Computed values

crystal & symmetry & functional & electron mobility μ$_e$ (full matrix elements) [cm²/Vs] & hole mobility calculated with full matrix elements [cm²/Vs] \\
\hline
zinc-blende gallium nitride & F-43m, cubic & full matrix elements in PBEsol, on HSE06's bands & 2000 & 98 \\
Y2TeSe2 & Immm & full matrix elements in PBEsol, on HSE06's bands & 80 & 90 \\